DFT results

| Formula | Symmetry | Method | Largest ω_LO among the polar modes [1/cm] |
|---|---|---|---|
| monoclinic Cu2GeS3 | #9 | r²SCAN | 408 |
| rhombohedral CoMnCr2O6 | #146 | r2SCAN+U and HSE06 | 699 |
| tetragonal Al2MoO6 | #136 | r²SCAN | 851 |
| lenaite (AgFeS2) | - | r2SCAN and HSE06 | 412 |
| orthorhombic Y3RuO7 | #20 | r2SCAN and HSE06 | 779 |
| SrPuO4 | C2/m | r2SCAN and HSE06 | 742 |
| triclinic Pb2VO2F5 | #2 | r²SCAN | 953 |